DFT results

CrMnPtZn [No. 216]
functional: DFT (r2SCAN)
Cr spin moment magnitude (with SOC): 3.20 μ_B
Mn spin moment magnitude (with SOC): 3.87 μ_B
Pt spin moment magnitude (with SOC): 0.23 μ_B
total spin moment (SOC included): 0.81 μB per formula unit

Mg₂Hg₂RuO₆ [No. 12]
functional: DFT (r2SCAN)
Ru spin moment magnitude (with SOC): 1.04 μ_B

Ba₃YPtRuO₉ [No. 12]
functional: DFT (r2SCAN)
Ru spin moment magnitude (with SOC): 1.47 μ_B

FeRu₂Ir₉ [No. 123]
functional: DFT (r2SCAN)
Fe spin moment magnitude (with SOC): 3.25 μ_B

Hf4MnIn [C2/c]
functional: DFT (r2SCAN)
Hf spin moment magnitude (with SOC): 0.20 μ_B
Mn spin moment magnitude (with SOC): 2.17 μ_B

Ca₄Th₃UN₈ [No. 166]
functional: DFT (r2SCAN)
U spin moment magnitude (with SOC): 1.11 μ_B
total spin moment (SOC included): 1.49 μB per formula unit

InPaV₂O₈ [No. 82]
functional: DFT (r2SCAN)
V spin moment magnitude (with SOC): 0.71 μ_B
total spin moment (SOC included): 1.99 μB per formula unit

Fe₃Co₄Ir [No. 123]
functional: DFT (r2SCAN)
Co spin moment magnitude (with SOC): 2.01 μ_B
Ir spin moment magnitude (with SOC): 0.85 μ_B
total spin moment (SOC included): 17.34 μB per formula unit

RhIrO4 [Cmmm]
functional: DFT (r2SCAN)
Ir spin moment magnitude (with SOC): 0.13 μ_B

V₂CrNiIr₂Al₂ [No. 115]
functional: DFT (r2SCAN)
V spin moment magnitude (with SOC): 0.96 μ_B
Cr spin moment magnitude (with SOC): 1.56 μ_B
Ni spin moment magnitude (with SOC): 0.59 μ_B
total spin moment (SOC included): 0.99 μB per formula unit

MnIr₃ [No. 221]
functional: DFT (r2SCAN)
Mn spin moment magnitude (with SOC): 3.41 μ_B

NiIr₂Pd [No. 166]
functional: DFT (r2SCAN)
Ni spin moment magnitude (with SOC): 0.57 μ_B
total spin moment (SOC included): 0.62 μB per formula unit